{"formula": "orthorhombic hafnium monosilicide (HfSi)", "sg": "#63", "measured": "HfSi (Pnma): formation enthalpy -34 kcal/mol (298 K, listed as formation energy)", "xc": "r²SCAN", "formation energy [eV per atom]": -0.85}
{"formula": "cementite (triiron carbide)", "sg": "#62", "measured": "formation enthalpy 25.2 kJ/mol, or 0.0653 eV/atom (298 K)", "xc": "LAK", "formation energy [eV per atom]": 0.29}
{"formula": "triclinic iron titanium trioxide (FeTiO3)", "sg": "#2", "measured": "FeTiO3 (R-3): formation enthalpy -1235.5 kJ/mol, or -2.5609 eV/atom (298 K)", "xc": "r²SCAN+U", "formation energy [eV per atom]": -2.59}
{"formula": "Ti5Ni3", "sg": "Cmcm", "xc": "r²SCAN", "formation energy [eV per atom]": -0.26}
{"formula": "hexagonal Ru3Sc3Ge2Si", "sg": "#189", "xc": "r²SCAN", "formation energy [eV per atom]": -0.96}
{"formula": "monoclinic In4Ag", "sg": "#12", "xc": "HSE", "formation energy [eV per atom]": 0.01}
{"formula": "monoclinic Cd3MgS4", "sg": "#12", "xc": "SevenNet-l3i5 (machine-learned potential)", "formation energy [eV per atom]": -0.72}
{"formula": "Ca4SnS5", "sg": "I4/mmm", "xc": "r²SCAN+rVV10", "formation energy [eV per atom]": -2.07}
{"formula": "BaTeO3", "sg": "P21/m", "xc": "r²SCAN", "formation energy [eV per atom]": -2.10}
{"formula": "Ta4FeNi", "sg": "I422", "xc": "r²SCAN", "formation energy [eV per atom]": -0.12}
{"formula": "SrNi9Zn4", "sg": "I4/mcm", "xc": "r²SCAN", "formation energy [eV per atom]": -0.17}
{"formula": "orthorhombic GaZn3Pt4", "sg": "#47", "xc": "optB86b-vdW", "formation energy [eV per atom]": -0.56}